RPBE predicts that LuAu2In in Fm-3m has a volume of the conventional unit cell of 341.8 Å³ and a number of atoms in the cell of 16.

r2SCAN predicts that zirconium oxide in Pnma has a volume of the conventional unit cell of 172.6 Å³ and a number of formula units Z of 4.

MACE-MPA-0 (machine-learned potential) predicts that Hf₃SiO₈ in Immm has a volume of the conventional unit cell (24 atoms) of 275.2 Å³.

r2SCAN predicts that In₅Sn₂ in C2/m has a volume of the conventional unit cell of 373.8 Å³ and a number of atoms in the cell of 14.

PBE gives La₂BiAlO₆ in R-3 a volume of the conventional unit cell (hexagonal axes) of 424.5 Å³ and a number of atoms in the cell of 30.

WC gives Be₃La₂As₄ in P-6m2 a volume of the conventional unit cell (9 atoms) of 212.2 Å³ and a volume per atom of 23.58 Å³.

r2SCAN+U predicts that Li₂VBr₄ in Cmmm has a volume of the conventional unit cell (Z = 2) of 328.2 Å³.

r2SCAN predicts that BeZn₃Se₄ in I-42m has a volume of the conventional unit cell of 339.4 Å³ and a number of formula units Z of 2.

r2SCAN gives NbSiC2 in R3m a volume of the conventional unit cell (hexagonal axes) of 147.5 Å³ and a number of formula units Z of 3.

r2SCAN predicts that Li₂NiGe in F-43m has a volume of the conventional unit cell of 193.0 Å³, a number of formula units Z of 4 and a volume per atom of 12.06 Å³.

HSE06 gives MgZn₂SSe₂ in Cm a volume of the conventional unit cell (12 atoms) of 276.4 Å³.

rVV10 gives NiO₂F₂ in P-1 a volume of the conventional unit cell of 114.0 Å³ and a number of formula units Z of 2.

PET-MAD-S 1.6 (machine-learned potential) gives Rh₄CuZnGa₂ in I4mm a volume of the conventional unit cell (32 atoms) of 423.5 Å³ and a volume per atom of 13.23 Å³.

PET-OMAD-S (machine-learned potential) gives B₃PAsSb in Imm2 a volume of the conventional unit cell of 169.9 Å³ and a number of formula units Z of 2.

PET-OMat-S (machine-learned potential) predicts that SrCaSn₂TeS₃ in Pm has a volume of the conventional unit cell of 231.8 Å³ and a number of formula units Z of 1.

r2SCAN predicts that CaLa6Au3 in P63mc has a volume of the conventional unit cell (20 atoms) of 646.6 Å³ and a volume per atom of 32.33 Å³.